a fit to the RPA's screening (on r2SCAN's bands) run on Mg₂VN₃ (magnesium vanadium nitride) (space group Cmc2₁) finished: reciprocal screening length = 1.34 Å⁻¹
a fit to the RPA's screening (on r2SCAN's bands) run on C₆H₅O₄N₃ (space group P-1) finished: reciprocal screening length = 1.30 Å⁻¹
a fit to the RPA's screening (on r2SCAN's bands) run on ordered Mg₀.₇₅Hg₀.₂₅Te (space group P-43m) finished: reciprocal screening length = 1.09 Å⁻¹